- calcium platinum gallium phosphide (Ca$_{2}$Pt$_{7}$GaP$_{3}$) [I$\bar{4}$m2]: r2SCAN meta-GGA states at the Fermi level 0.31 per eV per atom
- V$_{4}$MoMn$_{3}$ intermetallic [P4/mmm]: r2SCAN meta-GGA states at the Fermi level 0.40 per eV per atom
- LaSc$_{2}$Cu intermetallic [P4/mmm]: r2SCAN meta-GGA states at the Fermi level 1.21 per eV per atom
- Ti$_{5}$Ru$_{6}$Al intermetallic [Immm]: r2SCAN meta-GGA states at the Fermi level 0.23 per eV per atom
- calcium zinc germanide (Ca$_{2}$ZnGe$_{3}$) [P6$_{3}$/mmc]: r2SCAN meta-GGA states at the Fermi level 0.11 per eV per atom
- Ni$_{2}$Cu$_{3}$Zn$_{2}$ intermetallic [P$\bar{1}$]: r2SCAN meta-GGA states at the Fermi level 0.46 per eV per atom
- La$_{2}$ScZn$_{3}$ intermetallic [P6$_{3}$/mmc]: r2SCAN meta-GGA states at the Fermi level 0.91 per eV per atom
- lutetium molybdenum silicide (Lu$_{2}$Mo$_{3}$Si$_{4}$) [Pnma]: r2SCAN meta-GGA states at the Fermi level 0.24 per eV per atom